compound; space group; functional; remark; result
orthorhombic Mn-Fe-Co compound MnFe2Co; Pmmm, #47; DFT (PBE); another spin order may be lower; net moment 8.28 μB/formula unit
tetragonal neptunium palladium silicide (NpPd2Si2); I4/mmm, #139; r²SCAN+SOC; not the ground state; net moment 3.75 μB/formula unit
Ca2CrTaO6; P21/c; HSE06 hybrid DFT; -; total spin moment per formula unit 0.00 μB
tetragonal La-Al-Sn compound La5AlSn2; I4/mcm, #140; r2SCAN meta-GGA; -; total magnetic moment 1.8 μB per formula unit
Mn2Zn2N; P4/mmm; r2SCAN meta-GGA; "doubtful: it relaxed to a cell whose proportions differ from the given one's by over 8%; other calculations of this phase find no net moment"; magnetic moment 7.45 μB/formula unit
orthorhombic Y-Zr-In-Sn compound Y3Zr2InSn2; Cmcm, #63; r2SCAN meta-GGA; -; total magnetic moment 0.00 μB per formula unit
Sm2Mn3O8; C2/m; r²SCAN+U; "4f moments left out; the magnetic order is undecided"; magnetic moment per formula unit 11.00 μB
monoclinic praseodymium nickel zirconium oxide (Pr2NiZrO6); P21/c, #14; r²SCAN+U; 4f moments left out; total spin moment 0.00 μB/formula unit
KMnTe2; I-4m2; TM; -; total moment μ_tot 4.0 μB per formula unit
orthorhombic Sn3Se2S; Pnma, #62; r²SCAN+rVV10; -; magnetic moment 0.00 μB per formula unit
rhombohedral HfSeS; R3m, #160; DFT-LDA; -; magnetic moment 0.00 μB per formula unit
Ca3Fe2Si3O12; Ia-3d; r²SCAN+U; -; total moment μ_tot 0.00 μB per formula unit